Simulation summary

Q: What does vdW-DF give for Ag₂Cu₃Al₂ [C2/m] (-1% [001] uniaxial strain)?
A: The density of states within about 0.2 eV of the Fermi energy is 0.269 states/eV per atom, the E_strain is 0.325 meV atom⁻¹ and the uniaxial stress (tension positive) is -0.209 GPa.

Task: estimate the hybrid DFT (HSE06) result for the (010) face of NbRhNi [Amm2] (slab thickness = 5.4 Å).
Answer: density of states within about 0.2 eV of the Fermi energy 0.663 states/eV per atom

Q: What does TM give for GaAl₃N₂As₂ [P3m1]?
A: The density of states within about 0.2 eV of the Fermi energy is 0.082 states/eV per atom.

Task: estimate the hybrid DFT (HSE06) result for the (001) surface of CaPdIn2 [Cmcm] (7.7 Å film) (remark: doubtful).
Answer: density of states within about 0.2 eV of the Fermi energy 0.493 states/eV per atom